RbK2LaCl6 [R3, rhombohedral], ε_[0001] = +3%, uniaxial by r²SCANh → calculated smallest valence-to-conduction band gap at the same k-point 6.714 eV
MnBe3Se4 [P-43m] by DFT (PBEsol) (remark: not the ground state) → average volume per atom 18.7 A^3/atom
Cs$_{3}$AlTe$_{3}$ [P2$_{1}$/c, no. 14] by r²SCAN+rVV10 → frequency of the highest phonon mode 329 1/cm, arithmetic mean of the phonon frequencies 96 1/cm, Debye temperature θ$_{D}$ from the average phonon frequency 184 K, largest gap in the vibrational density of states (VDOS) 92 1/cm, energy of zero-point lattice vibrations 17.9 meV atom⁻¹, specific heat at constant volume at 298 K 0.209 kJ/(kg K)
VRh$_{4}$ [I4/m, no. 87] by PET-OMat-S (machine-learned potential) → lowest optical-branch frequency at the BZ center (negative for an imaginary mode) 129.4 1/cm